Compound & Space group & Method & Remark & Result \\
\hline
Mo3S4Te4W & Pm & r²SCAN+D3(BJ) & - & unit cell volume 260.1 Å³; number of formula units Z 1 \\
CdMgO4Zn2 & P4mm & DFT (LDA) & - & unit cell volume 87.27 Å³; number of atoms in the cell 8 \\
AlB2 (aluminum diboride) & P6/mmm & SevenNet-0 (machine-learned potential) & - & unit cell volume (3 atoms) 25.66 Å³ \\
Pb5C2Ge2Sn & R3m & hybrid DFT (HSE06) & - & unit cell volume (hexagonal axes, Z = 3) 760.3 Å³ \\
spinel tricobalt tetroxide & - & DFT-PBEsol & not the ground state & unit cell volume (Z = 8) 508.9 Å³ \\
AlAsGaSb & R3m & DFT-PBEsol & - & unit cell volume (hexagonal axes) 311.8 Å³; number of atoms in the cell 12 \\
Nb4S2Se2Ta & C2/m & DFT (r2SCAN) & - & unit cell volume 324.2 Å³; number of formula units Z 2 \\
Ac2NiPd & C2/m & DFT (r2SCAN) & - & unit cell volume 429.4 Å³; number of atoms in the cell 16 \\